Q: What does optB86b-vdW give for wurtzite SnC?
A: The unit cell volume (Z = 2) is 64.83 Å³ and the volume per atom is 16.21 Å³.

Q: What does PET-OMat-S (machine-learned potential) give for Pb2Sn2SeTe3 (C2/m)?
A: The unit cell volume is 525.2 Å³ and the number of atoms in the cell is 16.

Q: What does r²SCAN+rVV10 give for orthorhombic RbAlTiO₄ (Pna2₁, no. 33)?
A: The unit cell volume is 464.2 Å³ and the number of atoms in the cell is 28.

Q: What does PBEsol give for Ba2OS (R-3m)?
A: The unit cell volume (hexagonal axes) is 310.3 Å³ and the number of atoms in the cell is 12.

Task: estimate the r2SCAN result for hexagonal TiNiSi (P6₃mc, no. 186).
Answer: unit cell volume 79.69 Å³ and number of atoms in the cell 6

Task: estimate the HSE06 result for Zn2Y6Ga3Si (I4mm).
Answer: unit cell volume (24 atoms) 541.2 Å³

Task: estimate the CHGNet 0.3.0 (machine-learned potential) result for trigonal LiAgSn₂ (P-3m1, no. 164).
Answer: unit cell volume (Z = 1) 98.85 Å³

Q: What does HSE06+D3(BJ) give for monoclinic C₄H₁₀N₂Se₄ (P2₁/c, no. 14)?
A: The unit cell volume (Z = 2) is 466.6 Å³.

Task: estimate the PBEsol result for BaTl2Mo2O8 (R-3m).
Answer: unit cell volume (hexagonal axes) 684.5 Å³ and number of atoms in the cell 39

Task: estimate the revPBE+D3(BJ) result for CuPt-ordered In₂AsSb.
Answer: unit cell volume (hexagonal axes) 376.8 Å³ and number of atoms in the cell 12

Q: What does r2SCAN give for TiCoOsAl (F-43m)?
A: The unit cell volume (16 atoms) is 210.2 Å³.

Task: estimate the r2SCAN result for Tl2Pt3SnS6 (P-3m1).
Answer: unit cell volume 282.6 Å³, number of atoms in the cell 12 and volume per atom 23.55 Å³

Q: What does PBEsol give for orthorhombic Ti₃VSi₈ (C222, no. 21)?
A: The unit cell volume (Z = 2) is 323.9 Å³.

Task: estimate the rev-vdW-DF2 result for HfZrPtTe6 (P3m1).
Answer: unit cell volume (9 atoms) 256.6 Å³

Task: estimate the r²SCAN+rVV10 result for RbAgP (P63/mmc).
Answer: unit cell volume 163.5 Å³ and number of formula units Z 2

Task: estimate the PET-OMat-S (machine-learned potential) result for tetragonal Zr₄WMn₅ (P4/mmm, no. 123).
Answer: unit cell volume (Z = 1) 155.3 Å³